Calculated properties

1. CaMn(SeO4)2 in I-4m2: r2SCAN+U distance to the next valence band of its spin 0.00 eV
2. intermetallic TiVAg in I4/mmm: r2SCAN volume 16.7 Å³/atom
3. intermetallic Ba3Rh2Sn3 in Cmcm: r2SCAN reflectance (450 nm) 42 %, reflectance (550 nm) 43 %, reflectance (633 nm) 49 %, reflectance (650 nm) 49 %
4. intermetallic NbPt2Ni in I4/mmm, cell parameters taken from HfPt2Ni: PET-OMat-S (machine-learned potential) shear modulus (Hill average) 81.97 GPa, Young's modulus (Hill average) 215.8 GPa, elastic constant C11 256.5 GPa, elastic constant C12 154.4 GPa, elastic constant C13 162.3 GPa, elastic constant C33 294.0 GPa
5. gadolinium palladium silicide (GdPd2Si) in Pnma, (010) surface, terminated by Pd over GdSi: r2SCAN surface energy 1.54 J/m2
6. gallium titanium oxide (Ga2TiO5) in P2_1: r2SCAN energy above hull 40 meV/atom, cohesive energy 5.58 eV/atom, density 5.02 g/cm³
7. Cu2ZrS3 in C2/m: r2SCAN formation energy -1.03 eV/atom
8. amorphous Co75B20Ni5: r2SCAN (remark: a learned potential made the glass) harmonic heat capacity (500 K) 0.478 J/(g K), harmonic heat capacity (600 K) 0.486 J/(g K)
9. tsumoite (BiTe), Bi–Te exchange defect, charge: 0: r2SCAN+rVV10 energy to exchange two nearby atoms 0.11 eV
10. HfTi3C2 in P-3m1: r2SCAN wavelength (dip in reflectance) 560 nm, reflectance (dip in reflectance) 35 %
11. NaCeMnWO6 in R3m: r2SCAN+U largest spin moment within a sphere 4.06 μB
12. wurtz-stannite AgCd2GaSe4, holes: HSE06 + spin-orbit coupling Seebeck coefficient at 600 K (doping 1e+18 per cm³) 589 μV/K, Seebeck coefficient at 600 K (doping 1e+19 per cm³) 393 μV/K, Seebeck coefficient at 600 K (doping 1e+20 per cm³) 212 μV/K, Seebeck coefficient at 600 K (doping 1e+21 per cm³) 77 μV/K
13. Sc3BO6 in Cmc21: r2SCAN+rVV10 net magnetic moment 0.00 μB/atom
14. yttrium aluminum germanide (Y2Al2Ge3) in C2/m, (001) surface: r2SCAN surface energy 0.87 J/m2
15. Ge2SnS3 in Pmmn: AM05 calculated band gap 0.18 eV
16. Ag2OF2 in C2/m: HSE06 calculated least direct gap 1.58 eV
17. copper titanium oxide (Cu2Ti3O8) in C2/m: derived from displacements and Berry phases for the dielectric response (r2SCAN+U) lowest polar vibration 108 cm⁻¹
18. Cs2NbSCl5 in I4mm: r2SCAN+rVV10 calculated least direct gap 2.23 eV
19. intermetallic TiNbCo in Cmcm: r2SCAN reflectance (450 nm) 57 %, reflectance (550 nm) 60 %, reflectance (633 nm) 61 %, reflectance (650 nm) 61 %
20. intermetallic WZnAl2 in I4/mmm: optPBE-vdW density of states within about 0.4 eV of the Fermi level 0.107 states/eV per atom
21. intermetallic IrAgZn4 in C2/m: r2SCAN nearest neighbours (Zn–Zn) 2.58 Å, nearest neighbours (Ir–Zn) 2.61 Å, nearest neighbours (Ag–Zn) 2.73 Å
22. bismuth gallium fluoride (BiGaF6) in R-3: PBEsol lowest optical phonon at the zone centre (negative if imaginary) 101.0 cm⁻¹, mean electronic relative permittivity 2.651, long-wavelength refractive index (mean over directions) 1.628, birefringence (extraordinary less ordinary index) 0.018
23. MnP-type PdGe in Pnma: PBEsol+DMFT largest lasting moment of a d shell in the paramagnet 0.020 μB, largest instantaneous moment of a d shell 0.779 μB, mass enhancement of the quasiparticles 1.016
24. ordered Hf0.5Zr0.5AuGa in P-6m2: r2SCAN shear modulus 68.0 GPa, Young's modulus 176 GPa, Poisson ratio 0.29, density 12.2 g/cm³, hydrostatic bulk modulus 139 GPa, universal anisotropy index 0.18
25. IrGaAl in Pnma: r2SCAN nearest neighbours (Ir–Ga) 2.52 Å, nearest neighbours (Ir–Al) 2.60 Å
26. barium cadmium arsenide (Ba2CdAs2) in Cmc2_1: HSE06 + spin-orbit coupling undoped Seebeck coefficient (a, 600 K) -52 μV/K, undoped Seebeck coefficient (a, 900 K) -87 μV/K, undoped Seebeck coefficient (b, 600 K) -600 μV/K, undoped Seebeck coefficient (b, 900 K) -403 μV/K, undoped Seebeck coefficient (c, 600 K) -709 μV/K, undoped Seebeck coefficient (c, 900 K) -479 μV/K
27. PtZnIn in F-43m: PET-OMAD-S (machine-learned potential) volume 19.4 Å³/atom
28. Ra2EuSbO6 in Fm-3m: r2SCAN electrons per atom (filled shells, Eu 5d) 1.4, band centre from the valence band top (filled shells, Eu 5d) -3.07 eV, electrons per atom (filled shells, Eu 4f) 6.2, band centre from the valence band top (filled shells, Eu 4f) -1.00 eV, electrons per atom (filled shells, Sb 5s) 0.7, band centre from the valence band top (filled shells, Sb 5s) -7.58 eV
29. C5H5Br5 in P2_1/c: r2SCAN+rVV10 shifted to the HSE06 gap refractive index at 589 nm (along b) 1.82, refractive index at 589 nm (at 36° from c) 1.83, refractive index at 589 nm (at 47° from a) 1.91
30. intermetallic HfAg2 in P4/nmm: HSE06 lowest optical phonon at the zone centre (negative if imaginary) 63.93 cm⁻¹
31. ordered TlI0.8Br0.2 in Immm: r2SCAN+rVV10 electron mass (along a) 0.35 m_e, electron mass (along b) 0.35 m_e, electron mass (along c) 0.43 m_e
32. CoB2 in P63/mmc: OFR2 volume 7.7 Å³/atom